AgMgGaF6 [P-31c] by r2SCAN => conduction-band density-of-states effective mass 0.54 m_e, 300 K effective density of conduction-band states N$_{C}$ 1e+19 cm⁻³, energy separation to the next conduction band 1.37 eV, hole eff. mass 6.1 m_e, hole DOS effective mass 20 m_e, effective density of states in the valence band at 300 K 2.3e+21 cm⁻³
Al$_{2}$O$_{12}$P$_{3}$Rb$_{3}$ [Cmc2$_{1}$] by r2SCAN => conduction-band density-of-states effective mass 0.51 m_e, 300 K effective density of conduction-band states N$_{C}$ 9.3e+18 cm⁻³, energy separation to the next conduction band 1.78 eV, hole DOS effective mass 30 m_e, effective density of states in the valence band at 300 K 4.2e+21 cm⁻³, energy spacing of the two uppermost valence bands 0.00 eV
Te$_{2}$W [P$\bar{6}$m2] by r²SCAN+rVV10 => conduction-band density-of-states effective mass 1.7 m_e, 300 K effective density of conduction-band states N$_{C}$ 5.7e+19 cm⁻³, energy separation to the next conduction band 0.00 eV, hole eff. mass 0.73 m_e, hole DOS effective mass 1.2 m_e, effective density of states in the valence band at 300 K 3.3e+19 cm⁻³
AlNaO$_{8}$Ti$_{3}$ [Cm] by r2SCAN => conduction-band density-of-states effective mass 5.1 m_e, 300 K effective density of conduction-band states N$_{C}$ 2.9e+20 cm⁻³, energy separation to the next conduction band 0.24 eV, hole eff. mass 4.1 m_e, hole DOS effective mass 5.5 m_e, effective density of states in the valence band at 300 K 3.2e+20 cm⁻³